MnHf2 (I4/mmm); PET-OMat-S (machine-learned potential); volume of the unit cell 107.6 Å³; number of formula units Z 2
AuMn2Ge (P4/mmm); HSE03; unit cell volume 67.92 Å³; number of formula units Z 1
In2AlN3 (Imm2); r2SCAN; volume of the conventional unit cell (Z = 2) 164.1 Å³
Ge2Te3 (P-31m); r2SCAN+rVV10; unit cell volume 294.9 Å³; number of formula units Z 2
LaNbSn2 (Cmcm); r2SCAN; unit cell volume (16 atoms) 415.8 Å³
In2PAs (R3m); PBE; unit cell volume (hexagonal axes, 24 atoms) 671.8 Å³; volume per atom 27.99 Å³
Os2WHf3N (Fd-3m); r2SCAN; volume of the unit cell 1781 Å³; number of formula units Z 16
Sc2BaSi3O10 (P21/m); r2SCAN; cell volume V (32 atoms) 398.1 Å³; volume per atom 12.44 Å³